r2SCAN predicts that Na2Sc2RuO6 [C2/m] has a valence-band separation Ev1 − Ev2 within the VBM spin channel of 0.55 eV.
r²SCAN+U+rVV10 predicts that monoclinic TlAgMnBr₄ [P2₁/m, #11] has a valence-band separation Ev1 − Ev2 within the VBM spin channel of 0.15 eV.
r²SCAN+U gives monoclinic Rb₂KCeCl₆ [P2₁/c, #14] a valence-band separation Ev1 − Ev2 within the VBM spin channel of 0.00 eV and a splitting between the highest spin-up and highest spin-down valence states of 2.32 eV.